DFT results

Within DFT-LDA, orthorhombic Ba2LiAg3In2Ge2 (space group Pmm2) is found to have a D(E) averaged from about 0.4 eV below to about 0.4 eV above E_F of 0.569 states/eV per atom.

The neutral point defect Co_Pd (next to 4 Co, 2 Ni and 6 Pd) in monoclinic Co5Pd4Ni3 (space group Cm) (36-atom host supercell) was studied in DFT (PBEsol), where its D(E) averaged from about 0.4 eV below to about 0.4 eV above E_F equals 1.136 states/eV per atom, its spin polarization around the Fermi energy equals -68.75 %, its total magnetic moment per cell equals 38.34 μB and its largest atomic spin magnetic moment equals 1.875 μB.

Within HSE06 hybrid DFT, monoclinic Ta3Nb8 (space group C2/m) is found to have a D(E) averaged from about 0.4 eV below to about 0.4 eV above E_F of 1.175 states/eV per atom.

orthorhombic Mo3ReS6Te2 (space group Pmm2) was studied in r²SCAN+D3(BJ), where its D(E) averaged from about 0.4 eV below to about 0.4 eV above E_F equals 0.245 states/eV per atom.

The neutral point defect V_P (next to 2 La and 4 Y) in tetragonal LaYP2 (space group P4/mmm) (32-atom host supercell) was studied in N12, where its D(E) averaged from about 0.4 eV below to about 0.4 eV above E_F equals 0.269 states/eV per atom.

triclinic ordered Hf2.5Zr0.5Se4 (space group P1) was studied in DFT-LDA, where its D(E) averaged from about 0.4 eV below to about 0.4 eV above E_F equals 0.521 states/eV per atom.

The point defect As_Pd (4-fold site) in trigonal Pd2Si (space group P31m) (1 of 18 replaced) was studied in r²SCAN+SOC, where its D(E) averaged from about 0.4 eV below to about 0.4 eV above E_F equals 0.226 states/eV per atom.

Y substituting for Sr (next to 2 Mg and 5 Zn) in Sr4MgZn3 (space group Pmm2) (1 in 16) was studied in r2SCAN meta-GGA, where its D(E) averaged from about 0.4 eV below to about 0.4 eV above E_F equals 0.824 states/eV per atom.

The point defect B_N in theta-TaN (1 of 18 replaced) was studied in DFT (PBEsol), where its D(E) averaged from about 0.4 eV below to about 0.4 eV above E_F equals 0.273 states/eV per atom.

Within r2SCAN meta-GGA, a neutral Ca-on-Bi antisite in Ca5Bi3O12 (space group P-62m) (40-atom cell) is found to have a D(E) averaged from about 0.4 eV below to about 0.4 eV above E_F of 0.258 states/eV per atom.

Sc9Hf2Zr (space group Immm) (-0.75% uniaxial strain along [010]) was studied in rev-vdW-DF2, where its D(E) averaged from about 0.4 eV below to about 0.4 eV above E_F equals 1.575 states/eV per atom.

orthorhombic TiMo3Se6Te2 (space group Imm2) was studied in r²SCAN-L, where its D(E) averaged from about 0.4 eV below to about 0.4 eV above E_F equals 0.476 states/eV per atom.

Within rVV10, trigonal TiNb3S4Se4 (space group P3m1) (under 6 GPa) is found to have a D(E) averaged from about 0.4 eV below to about 0.4 eV above E_F of 0.599 states/eV per atom, a spin polarization around the Fermi energy of -1.87 % and a largest atomic spin magnetic moment of 0.238 μB.

Within HSE06 hybrid DFT, tetragonal Yb2Pd2In (space group P4/mbm) is found to have a D(E) averaged from about 0.4 eV below to about 0.4 eV above E_F of 0.349 states/eV per atom.

Within LAK, Mg6Si3Ge (space group Amm2) is found to have a D(E) averaged from about 0.4 eV below to about 0.4 eV above E_F of 0.253 states/eV per atom.

CsMnC3N3 (space group Fm-3m) (-2.25% uniaxial strain along [111], other dimensions held) was studied in OFR2, where its D(E) averaged from about 0.4 eV below to about 0.4 eV above E_F equals 0.221 states/eV per atom, its spin polarization around the Fermi energy equals -97.56 % and its largest atomic spin magnetic moment equals 1.473 μB.

cubic Hf4Co7Ge6 (space group Im-3m) was studied in OFR2, where its D(E) averaged from about 0.4 eV below to about 0.4 eV above E_F equals 0.515 states/eV per atom.

tetragonal LaRh2Si2N (space group I4/mmm) was studied in HSE12, where its D(E) averaged from about 0.4 eV below to about 0.4 eV above E_F equals 0.239 states/eV per atom.

C4H2N2Se4 (space group P21/c) (at 4.5 GPa) was studied in DFT-LDA, where its D(E) averaged from about 0.4 eV below to about 0.4 eV above E_F equals 0.262 states/eV per atom.

Within HSE06 hybrid DFT, orthorhombic Ag8In2SnPbSb4 (space group Cmmm) (remark: doubtful) is found to have a D(E) averaged from about 0.4 eV below to about 0.4 eV above E_F of 0.299 states/eV per atom.

Within HISS, the neutral point defect V_Ti (site 3 of 5) in trigonal WTi5C4Si2 (space group P3m1) (48-atom host supercell) is found to have a D(E) averaged from about 0.4 eV below to about 0.4 eV above E_F of 0.196 states/eV per atom.

Within HSE06 hybrid DFT, the point defect Zr_La (site 1 of 2) in orthorhombic La3Ru (space group Pnma) (Zr doping level: 4.17%) is found to have a D(E) averaged from about 0.4 eV below to about 0.4 eV above E_F of 0.892 states/eV per atom.

Within r2SCAN meta-GGA, the neutral point defect Ge_Si (7-fold site) in trigonal Ru3Co4Ge2Si2 (space group P3m1) (33-atom host supercell) is found to have a D(E) averaged from about 0.4 eV below to about 0.4 eV above E_F of 0.789 states/eV per atom, a spin polarization around the Fermi energy of -27.73 %, a total magnetic moment per cell of 14.57 μB and a largest atomic spin magnetic moment of 1.979 μB.

hexagonal V2ZnN (space group P63/mmc) was studied in r2SCAN meta-GGA, where its D(E) averaged from about 0.4 eV below to about 0.4 eV above E_F equals 0.643 states/eV per atom.